Simulation summary

- CaZn4O5 in Cmc21: HSE magnetic moment 0.00 μB per formula unit
- tetragonal RhCo2Ni2Al5 in P4/mmm: mBEEF (remark: another spin order may be lower) magnetic moment 1.46 μB per formula unit
- hexagonal Y2Mn2N3Cl3 in P-6m2: r²SCAN (remark: another spin order may be lower) total magnetic moment per formula unit 7.33 μB
- trigonal InGa35Se36 in P3m1: HSE06+D3 magnetic moment 0.00 μB/formula unit
- monoclinic Ba3ZnN in C2/m: r2SCAN+rVV10 magnetic moment per formula unit 0.00 μB
- rhombohedral PbO in R3m: HSE net moment 0.00 μB/formula unit
- cubic SrTl in Pm-3m: GGA-PBE magnetic moment per formula unit 0.00 μB
- tetragonal ZnBeTe2 in I-42d: HSE total magnetic moment 0.00 μB/formula unit
- Co4Pd4PtRu4 in I4/m: GGA-PBEsol (remark: another spin order may be lower) net moment per formula unit 6.91 μB
- NaLi5Co8Al10 in P4mm: r²SCAN net magnetic moment 0.00 μB/formula unit
- tetragonal MoFe2AlN in P4/mmm: r2SCAN+SOC (remark: another spin order may be lower) magnetic moment per formula unit 4.06 μB
- Hf2FeH2 in I4/mmm: r²SCAN net moment 0.00 μB/formula unit
- monoclinic Tl4Si5O12 in C2/c: r²SCAN total magnetic moment 0.00 μB per formula unit
- orthorhombic ScGa in Cmcm: r²SCAN (remark: the magnetic order is undecided) net magnetic moment 0.2 μB per formula unit
- L12 Ni3Cu: r²SCAN total magnetic moment 1.71 μB per formula unit
- Mn3SnGe2 in P6/mmm: rMGGAC (remark: other calculations of this phase find no net moment) total spin moment per formula unit 7.07 μB